{"formula": "ordered Mg₀.₂₅Zn₀.₇₅O", "sg": "P4̄3m", "case": "under an applied pressure of 4 GPa", "xc": "DFT-r2SCAN", "mean lattice thermal conductivity at 300 K [W/(m K)]": 32.22, "mean lattice thermal conductivity at 300 K with a single isotope of each element [W/(m K)]": 35.47}
{"formula": "GaAl₆BN₈", "sg": "F4̄3m", "case": "under an applied pressure of 6 GPa", "xc": "PET-MAD-S 1.6 (machine-learned potential)", "mean lattice thermal conductivity at 300 K [W/(m K)]": 58.64, "mean lattice thermal conductivity at 300 K with a single isotope of each element [W/(m K)]": 60.66}
{"formula": "3C-SiC", "sg": "F-43m", "case": "+1% biaxial strain in the (110) plane", "experimental value": "unstrained SiC (β (cubic, 3C), F-43m): thermal conductivity = 5 W/(cm K)", "xc": "PET-MAD-S 1.6 (machine-learned potential)", "mean lattice thermal conductivity at 300 K [W/(m K)]": 428.9, "mean lattice thermal conductivity at 300 K with a single isotope of each element [W/(m K)]": 484.9}
{"formula": "ordered Zn₀.₅Cd₀.₅GeAs₂", "sg": "I4̄", "xc": "PET-OMat-S (machine-learned potential)", "mean lattice thermal conductivity at 300 K [W/(m K)]": 7.194, "lattice thermal conductivity across the c axis at 300 K [W/(m K)]": 7.329, "lattice thermal conductivity along the c axis at 300 K [W/(m K)]": 6.925, "mean lattice thermal conductivity at 300 K with a single isotope of each element [W/(m K)]": 7.309}
{"formula": "ordered Mg₀.₄Zn₀.₆S", "sg": "Imm2", "xc": "PET-OMAD-S (machine-learned potential)", "mean lattice thermal conductivity at 300 K [W/(m K)]": 12.96, "mean lattice thermal conductivity at 300 K with a single isotope of each element [W/(m K)]": 13.43}
{"formula": "zinc-blende SnC", "xc": "DFT-PBEsol", "mean lattice thermal conductivity at 300 K [W/(m K)]": 155.2, "mean lattice thermal conductivity at 300 K with a single isotope of each element [W/(m K)]": 315.1}
{"formula": "zircon-type LaVO₄", "xc": "PET-OMat-S (machine-learned potential)", "mean lattice thermal conductivity at 300 K [W/(m K)]": 6.330, "lattice thermal conductivity across the c axis at 300 K [W/(m K)]": 5.231, "lattice thermal conductivity along the c axis at 300 K [W/(m K)]": 8.526, "mean lattice thermal conductivity at 300 K with a single isotope of each element [W/(m K)]": 6.338}
{"formula": "Zn3S2Te", "sg": "I-4m2", "case": "-1.5% uniaxial strain along [001]", "xc": "DFT-r2SCAN", "mean lattice thermal conductivity at 300 K [W/(m K)]": 12.14, "lattice thermal conductivity across the c axis at 300 K [W/(m K)]": 13.92, "mean lattice thermal conductivity at 300 K with a single isotope of each element [W/(m K)]": 12.79}